First-principles data

* Ti2WCu in P4/mmm, neutral O interstitial, 32-atom cell, from the pure elements: PBEsol defect formation energy -3.7 eV